Simulation summary

* Pnma Pt2Ge3(100) on P63/mmc Be(0001): r2SCAN+rVV10 shortest distance across the interface 2.10 Å